DFT results

Compound	Symmetry	Case	Functional	Median mean free path of heat-carrying phonons [nm]	Median phonon group velocity (heat-carrying modes) [km/s]	Median lifetime of heat-carrying phonons [ps]
orthorhombic CaGe2O5	Pbam	at 600 kelvin	r2SCAN	25	3.9	5.7
monoclinic ordered Sn0.25Ge0.75S	Pm	at 300 kelvin	r²SCAN+rVV10	22	1.9	9.9
orthorhombic ZnNiPt2O6	Cmmm	at 300 kelvin	r²SCAN+U	120	3.3	31
BaMg5Si3	Cmcm	at 600 K	r2SCAN	4.4	2.6	2.6
trigonal Li2BaCaP2	P-3m1	at 300 kelvin	r2SCAN	19	2.7	7.8
trigonal ZnHfN2	P3m1	at 300 kelvin	r2SCAN	32	3.1	10
rhombohedral Sr3Ca3TiS8	R-3m	at 300 kelvin	r²SCAN+rVV10	50	2.9	17
Ca3AlP3	Cmce	at 300 K	r2SCAN	36	3.5	9.4
rhombohedral Ba7Nb(BO3)6	R-3	at 300 kelvin	r2SCAN	13	2.0	5.3
orthorhombic ZnGaSnSb3	Imm2	at 300 kelvin	r²SCAN+rVV10	150	2.0	76
CsGdMnSe3	Cmcm	at 300 K	r²SCAN+rVV10	13	1.4	9.3
monoclinic Hf3O3N2	Cm	at 600 kelvin	r2SCAN	50	2.8	15
rhombohedral BiCr3(BO3)4	R32	at 600 kelvin	r²SCAN+U	9.4	2.7	3.7
monoclinic NiGa2GeO6	C2/c	at 600 kelvin	r²SCAN+U	67	3.8	13
orthorhombic TiAl2	Cmmm	at 600 kelvin	r2SCAN	12	3.6	4.1
ThNBr	P4/nmm	at 600 K	r²SCAN+rVV10	8.8	2.5	4.4
perovskite NdMnO3	-	at 300 kelvin	r²SCAN+U	43	3.0	13
orthorhombic NdOF	Pnma	at 300 kelvin	r2SCAN	6.5	2.3	2.6
Na2LiIrO4	P2/m	at 600 K	r2SCAN	6.5	3.0	2.1
orthorhombic Ba2PO3N	Pnma	at 300 kelvin	r2SCAN	13	2.3	5.3
TaVO4	C2/m	at 300 K	r²SCAN+U	66	3.0	18
tetragonal HfZrON2	I4mm	at 300 kelvin	r2SCAN	120	3.4	35
monoclinic Ni4B3	-	at 600 kelvin	r2SCAN	8.9	3.2	2.6
AgAlSeS	I212121	at 300 K	r2SCAN	4.1	1.3	3.5